First-principles data

Formula	Symmetry	System	Theory	Result
Imma Zn₂SnO₄(001) [spinel (100)]/Pnma BaH₂(001) junction	-	-	r2SCAN+rVV10	ideal work of separation 1.70 J/m^2; minimum interfacial distance 1.61 Å; interface dipole Δ 1.80 eV
Ca2NiPd3Ge4	P-4m2	-	DFT-r2SCAN	interband part of Im ε(ω) at a photon energy of 3 eV 5.3; interband part of Im ε(ω) at a photon energy of 5 eV 6.5
Li₃GeF₇	#8	-	DFT-r2SCAN	germanium electric field gradient (Vzz) 0.75 ×10²¹ V/m²; electric field gradient asymmetry η at the germanium nucleus 0.74; size of the Ge NMR quadrupolar coupling CQ 3.57 MHz; highest ν_NQR(Ge) 0.568 MHz
Tl₂Mg₃Cl₈ (thallium magnesium chloride)	#12	-	r2SCAN+rVV10	CBM effective mass 1.90 m0
Mn₃Cr₉S₁₆ (manganese chromium sulfide)	#160	-	DFT-r2SCAN	intraband plasma frequency 0.32 eV; RMS Fermi velocity 0.80 ×10⁵ m/s; interconnect figure of merit ρλ 414 ×10⁻¹⁶ Ω m²; minimum plasma frequency 0.14 eV; maximum Drude plasma frequency 0.38 eV; resistivity–mean free path product along the best axis 302 ×10⁻¹⁶ Ω m²
(1̄12)-oriented Sb₁₇S₂₇ surface	#1	outermost layer S (out of 3 S), subsurface 6 S and, on the other side, outermost layer 2 S (out of 3 S), subsurface S	r2SCAN+rVV10	average surface energy 0.23 J/m^2; isotropic part of the mean tensile surface stress 0.3 N/m
titanium dioxide-B	-	at a temperature of 300 K	DFT-r2SCAN	third- to second-order force ratio F3/F2 in percent at classical thermal displacements 15; 100 × τ_4ph⁻¹/τ_total⁻¹ for heat-carrying modes 7; coherence contribution to lattice thermal conductivity in percent 9
beta-uranyl sulfate	-	-	DFT-r2SCAN	electron density-of-states effective mass 45 m0; CB effective density of states at 300 K 7.7e+21 per cm³; E_CB2 − E_CB1 0.00 eV; hole eff. mass 6.8 m0; hole DOS effective mass 7.7 m0; effective density of states in the valence band at 300 K 5.3e+20 per cm³
Na₂MgI₂Br₂	#65	-	r2SCAN+rVV10	sodium electric field gradient (Vzz) 0.187 ×10²¹ V/m²; electric field gradient asymmetry η at the sodium nucleus 0.91; size of the Na NMR quadrupolar coupling CQ 0.471 MHz; highest ν_NQR(Na) 0.266 MHz; magnesium electric field gradient (Vzz) -0.086 ×10²¹ V/m²; electric field gradient asymmetry η at the magnesium nucleus 0.23
intermetallic Pt₂Ag₂Au₃	#12	-	DFT-r2SCAN	R(450 nm) 54 %; R(550 nm) 59 %; R(633 nm) 63 %; R(650 nm) 63 %
Sr2CoScO5	P21	-	DFT-HSE06	calculated minimum vertical gap between the valence and conduction bands 3.43 eV
Cs₂Ga₃(As₃O₁₀)(AsO₄)₂	#15	-	DFT-r2SCAN	CBM effective mass 0.49 m0